Simulation summary

Formula & Symmetry & Case & Functional & Remark & Result \\
\hline
Zr6Ru5Ir & Immm & - & r2SCAN & - & DOS at E$_{F}$ 0.40 per eV per atom \\
InNi$_{2}$Si$_{4}$Y$_{4}$ & C2/m & - & r2SCAN & - & free-carrier plasma energy without interband screening 2.48 eV; minimum principal-axis bare plasma energy ħω_p,min 1.96 eV; lowest plasmon frequency 15.16 eV; solar-weighted absorptance of an optically thick sample 48 %; T$_{vis}$ of a 10 nm film 24 %; hyperbolic bandwidth 0.00 eV \\
AsB$_{5}$Bi$_{2}$P$_{2}$ & C2 & at 20 GPa & HSE06 & - & theoretical VBM–CBM gap 1.47 eV \\
AgO$_{21}$Ti$_{7}$Zn$_{6}$ & R3 & far pair & r2SCANh & doubtful: it includes the strain energy of another functional's geometry & pairwise interaction energy ΔE$_{int}$ (positive = repulsive) -0.625 eV \\